First-principles data

CaCuF$_6$ (R$\bar{3}$, #148), neutral point defect V$_{Cu}$, 32-atom cell
functional: GGA-PBEsol
mean density of states in a window of roughly ±0.4 eV centred on E$_F$: 0.432 states/eV per atom
degree of spin polarisation around E$_F$: -81.83 %
total magnetic moment per cell: 1 μ_B
maximum atom-resolved spin moment: 0.646 μ_B

Pt5ZnAs (P4/mmm), neutral B interstitial, 28-atom cell
functional: vdW-DF-C09
mean density of states in a window of roughly ±0.4 eV centred on E$_F$: 0.280 states/eV per atom

Ca$_6$Pt$_5$Ag (Cmmm, #65)
functional: r²SCAN
mean density of states in a window of roughly ±0.4 eV centred on E$_F$: 0.228 states/eV per atom

Ba$_4$Mg$_2$RhCu (P$\bar{6}$m2, #187), neutral point defect V$_{Mg}$ (next to 3 Rh), 32-atom cell
functional: GGA-PBEsol
mean density of states in a window of roughly ±0.4 eV centred on E$_F$: 0.826 states/eV per atom

NiIn$_5$ (I4/mcm, #140), neutral point defect V$_{In}$ (10-fold site), 24-atom cell
functional: OFR2
remark: doubtful
mean density of states in a window of roughly ±0.4 eV centred on E$_F$: 0.458 states/eV per atom

InB$_5$P$_3$As$_3$ (Cm, #8)
functional: HSE06
mean density of states in a window of roughly ±0.4 eV centred on E$_F$: 0.092 states/eV per atom

Tl$_2$PbSe$_3$ (P$\bar{1}$, #2), on the lattice of Tl2GeSe3
functional: r²SCAN
mean density of states in a window of roughly ±0.4 eV centred on E$_F$: 0.236 states/eV per atom

ZrSn$_3$Se$_8$ (P2/m, #10), point defect Al$_{Sn}$ (site 1 of 2), 1 in 9
functional: optPBE-vdW
mean density of states in a window of roughly ±0.4 eV centred on E$_F$: 0.409 states/eV per atom

Ti5Pb3 (P63/mcm), +1.2% uniaxial strain along [0001]
functional: vdW-DF
mean density of states in a window of roughly ±0.4 eV centred on E$_F$: 1.081 states/eV per atom

L10 TaIr
functional: SOGGA
mean density of states in a window of roughly ±0.4 eV centred on E$_F$: 0.729 states/eV per atom
frequency of the highest optical mode at Γ in the computed cell: 184.5 cm^-1

NbFeNiGa (F-43m), neutral Ga vacancy, 32-atom cell
functional: r²SCAN
mean density of states in a window of roughly ±0.4 eV centred on E$_F$: 0.570 states/eV per atom
degree of spin polarisation around E$_F$: 8.70 %
total magnetic moment per cell: 13.11 μ_B
maximum atom-resolved spin moment: 1.567 μ_B

CdSb2 (Pa-3)
functional: TPSS
mean density of states in a window of roughly ±0.4 eV centred on E$_F$: 0.612 states/eV per atom
total energy with respect to the I4122 structure: 150.1 meV per atom